{"formula": "Ni2Pt", "sg": "P-3m1", "xc": "EAM (force field)", "volume of the unit cell (3 atoms) [Å³]": 36.12, "volume per atom [Å³]": 12.04}
{"formula": "CuBa2S3", "sg": "Immm", "xc": "r2SCAN+rVV10", "unit cell volume [Å³]": 317.9, "number of atoms in the cell": 12}
{"formula": "MnSrO3", "sg": "Pm-3m", "xc": "DFT (PBEsol)", "remark": "not the ground state", "conventional cell volume [Å³]": 54.41, "number of formula units Z": 1}
{"formula": "wurtzite BeSe", "xc": "r2SCAN+rVV10", "unit cell volume (Z = 2) [Å³]": 68.59}